Within HSE06 + spin-orbit coupling, holes in BeF2 (P6222) (remark: The holes are so heavy that they may hop rather than move in bands, which the calculation assumes) is found to have a maximum S²σ/τ at 300 K of 20 ×10¹⁰ W/(m K² s), a maximum S²σ/τ at 600 K of 21 ×10¹⁰ W/(m K² s) and a maximum S²σ/τ at 900 K of 20 ×10¹⁰ W/(m K² s).

Within r2SCAN + spin-orbit coupling, electrons in Bi2TeS2 (R3m) (remark: The undoped crystal's own electrons and holes change the coefficient by 10 μV/K or more up to 10¹⁹ per cm³ at 600 K and up to 10¹⁹ at 900 K, and the second set's often at heavier doping and lower temperature too. Those values hang on the gap, and on giving electrons and holes the same relaxation time. r2SCAN usually makes a gap too narrow. HSE06 gives these bands a gap of 0.31 eV) is found to have a peak relaxation-time-normalized power factor at 300 K with S at least 100 μV K⁻¹ in absolute value of 1.5 ×10¹⁰ W/(m K² s) and a peak relaxation-time-normalized power factor at 600 K with S at least 100 μV K⁻¹ in absolute value of 7.0 ×10¹⁰ W/(m K² s).